Formula; Symmetry; Case; Method; Remark; Lattice thermal conductivity in its best direction at 300 K by the Boltzmann equation in r2SCAN+U [W/(m K)]; Mean lattice thermal conductivity with one isotope of each element at 300 K by the Boltzmann equation in r2SCAN+U [W/(m K)]; Lattice thermal conductivity along a at 300 K by the Boltzmann equation in r2SCAN+U [W/(m K)]; Lattice thermal conductivity along b at 300 K by the Boltzmann equation in r2SCAN+U [W/(m K)]; Lattice thermal conductivity along c at 300 K by the Boltzmann equation in r2SCAN+U [W/(m K)]
CrMoF6 (chromium molybdenum fluoride); #148; temperature: 300; r2SCAN+U+rVV10; without scattering by spins; 15.67; 12.54; 10.85; 10.85; 15.67
K2Cu3Ge4SiO14; P-1; temperature: 300, grain: 20; r2SCAN+U; without scattering by spins; 2.91; 2.16; 1.73; 2.03; 2.02